{"formula": "W₂CoPtNi₂", "sg": "No. 99", "xc": "r2SCAN", "remark": "doubtful", "unit cell volume [Å³]": 78.96, "number of atoms in the cell": 6, "volume per atom [Å³]": 13.16}
{"formula": "zirconium orthosilicate (ZrSiO₄)", "sg": "No. 216", "xc": "LDA", "unit-cell volume [Å³]": 548.0, "number of formula units Z": 4, "volume per atom [Å³]": 22.83}
{"formula": "Ni₆Cu₅Al", "sg": "No. 71", "xc": "PBEsol", "unit cell volume [Å³]": 262.2, "number of atoms in the cell": 24}
{"formula": "selenium (Se)", "sg": "No. 12", "xc": "PBE+D3(BJ)", "cell volume (6 atoms) [Å³]": 132.4}
{"formula": "PtZn₂Ga", "sg": "No. 123", "xc": "vdW-DF3-opt1", "cell volume [Å³]": 58.90, "number of formula units Z": 1}
{"formula": "Ag2ScF5", "sg": "Immm", "xc": "PET-OMAD-S (machine-learned potential)", "volume of the unit cell [Å³]": 227.8, "number of formula units Z": 2}
{"formula": "Ta₂WGe₃", "sg": "No. 63", "xc": "PBEsol", "volume of the unit cell (24 atoms) [Å³]": 407.0}
{"formula": "ErTl₃", "sg": "No. 221", "xc": "r2SCAN+rVV10", "remark": "not the ground state", "conventional cell volume [Å³]": 104.8, "number of formula units Z": 1}
{"formula": "WRu₂Pt", "sg": "No. 123", "xc": "MS2", "cell volume [Å³]": 56.64, "number of formula units Z": 1}
{"formula": "AuPt", "sg": "P4/mmm", "xc": "EAM (force field)", "remark": "doubtful: it relaxed to a cell whose proportions differ from the given one's by over 8%", "volume of the conventional unit cell (2 atoms) [Å³]": 34.10, "volume per atom [Å³]": 17.05}
{"formula": "NbO₂(ClO₂)", "sg": "No. 4", "xc": "r2SCAN+rVV10", "unit cell volume (Z = 2) [Å³]": 171.8, "volume per atom [Å³]": 14.32}
{"formula": "Cu₁₅Mg₈GeO₃₂", "sg": "No. 12", "xc": "r2SCAN+U", "conventional cell volume [Å³]": 1231, "number of atoms in the cell": 112}
{"formula": "MoReS₂Te₂", "sg": "No. 187", "xc": "PBE+D3(BJ)", "unit cell volume (6 atoms) [Å³]": 124.7}
{"formula": "Y₂NiRu", "sg": "No. 225", "xc": "r2SCAN", "conventional cell volume [Å³]": 311.4, "number of atoms in the cell": 16}
{"formula": "Rb₁₈La₅TiSb₁₂O₃₆", "sg": "No. 12", "xc": "HSE06", "unit cell volume [Å³]": 3053, "number of atoms in the cell": 144}
{"formula": "Mg₂CdZn₂Se₅", "sg": "No. 160", "xc": "r2SCAN", "conventional cell volume (hexagonal axes, 30 atoms) [Å³]": 759.3, "volume per atom [Å³]": 25.31}
{"formula": "Ta₂NbVO₁₀", "sg": "No. 6", "xc": "PBE", "unit cell volume (14 atoms) [Å³]": 192.5}
{"formula": "Y₆Ir₂O", "sg": "No. 12", "xc": "r2SCAN", "volume of the conventional unit cell (18 atoms) [Å³]": 425.9}
{"formula": "spinel cobalt orthogermanate", "xc": "SevenNet-l3i5 (machine-learned potential)", "unit cell volume [Å³]": 596.1, "number of atoms in the cell": 56, "volume per atom [Å³]": 10.64}
{"formula": "ScInN2", "sg": "C2/m", "xc": "LDA", "unit-cell volume [Å³]": 187.1, "number of formula units Z": 4}
{"formula": "Mg₂Rh₅CuSi₂", "sg": "No. 127", "xc": "r2SCAN", "conventional cell volume (20 atoms) [Å³]": 286.4}
{"formula": "Ta₃W", "sg": "No. 71", "xc": "HSE06", "conventional cell volume (Z = 2) [Å³]": 139.7}
{"formula": "Ta₂WTiC₄", "sg": "No. 38", "xc": "r2SCAN", "unit cell volume [Å³]": 177.8, "number of atoms in the cell": 16}
{"formula": "YB₂C₂", "sg": "No. 140", "xc": "r2SCAN", "unit cell volume [Å³]": 204.6, "number of atoms in the cell": 20}